Within r²SCAN, Mn3B2 in P4/mbm is found to have a conventional cell volume (Z = 2) of 88.50 Å³.

Ce3Na2Br8 in P1 was studied in r2SCAN+U, where its conventional cell volume (Z = 1) equals 433.0 Å³.

Within BLYP, In4B2Sb3As3 in P-4m2 is found to have a conventional cell volume (Z = 1) of 346.1 Å³.

Within PET-OMat-S (machine-learned potential), CdMgCa2Sr2As2Sb2 in Cm is found to have a conventional cell volume of 599.5 Å³ and a number of formula units Z of 2.